Simulation summary

According to PBEsol+DMFT, PtAgRu₆ (space group P2/m) has a γ of 20.168 mJ/(mol K²).

According to r2SCAN meta-GGA, RhPtAl (space group I4mm) has a formation energy relative to the convex hull of 64 meV atom⁻¹, a cohesive energy per atom of 5.69 eV atom⁻¹, a DOS at EF of 0.44 per eV per atom, a γ_band of 3.09 mJ/(mol K²), a calculated density of 12.83 g/cm³ and a ΔHf (incl. SOC) of -0.764 eV atom⁻¹.

At the r2SCAN meta-GGA level, Ni₂IrPdAl₄ (space group R3̄m) shows a formation energy relative to the convex hull of 37 meV atom⁻¹, a cohesive energy per atom of 5.15 eV atom⁻¹, a DOS at EF of 0.32 per eV per atom, a γ_band of 6.16 mJ/(mol K²), a calculated density of 8.43 g/cm³ and a ΔHf (incl. SOC) of -0.785 eV atom⁻¹.

At the PBEsol+DMFT level, LaRh₂O₆ (space group P3̄1m) (+1.2% (101̄0) biaxial strain) shows a γ of 60.435 mJ/(mol K²).